Computed values

R-3m Ba2NF(10-14) on P63/mmc WSe2(0001) | r2SCAN+rVV10 with HSE06 band edges | valence band discontinuity ΔEv (positive if higher in the film) 0.569 eV | conduction band discontinuity ΔEc (positive if higher in the film) 0.992 eV
Ca3ReO6 (space group P21/c) | HSE06 | calculated smallest direct band-gap energy Eg,dir 1.33 eV
K2HfSb2O6 (space group P-3m1) | r2SCAN+rVV10 | electron DOS effective mass 1.2 m₀ | conduction band effective density of states Nc at 300 K 3.4e+19 cm⁻³ | splitting between the lowest and second-lowest conduction bands 0.85 eV | mh 1.4 m₀ | valence band DOS mass 1.4 m₀ | effective density of states in the valence band at 300 K 4.1e+19 cm⁻³
K2C2O4·H2O (space group C2/c), holes | r2SCAN+SOC (remark: The holes are so heavy that they may hop rather than move in bands, which the calculation assumes) | thermoelectric power (TEP) at 900 K with doping of 1e+18 per cubic centimetre 865 uV/K | thermoelectric power (TEP) at 900 K with doping of 1e+19 per cubic centimetre 666 uV/K | thermoelectric power (TEP) at 900 K with doping of 1e+20 per cubic centimetre 468 uV/K | thermoelectric power (TEP) at 900 K with doping of 1e+21 per cubic centimetre 270 uV/K
Ta2Co3Si (space group P63/mmc), (11-22) facet | r2SCAN | surface energy 2.77 J/m^2
ScRhIn (space group P-62m) | r2SCAN | ħω_p 3.29 eV | RMS Fermi velocity 3.46 ×10⁵ m/s | ρ·λ 17.8 ×10⁻¹⁶ Ω m² | lowest Drude plasma frequency 3.16 eV | plasma frequency along the direction where it is highest 3.53 eV | ρλ product along the best axis 16.7 ×10⁻¹⁶ Ω m²
InB3O6 (space group Pca21) | r2SCAN | enthalpy of formation -2.31 eV atom⁻¹
CaIrPd (space group Imma) | r2SCAN | elastic stiffness C44 77.9 GPa | elastic stiffness C55 76.2 GPa | elastic stiffness C66 49.8 GPa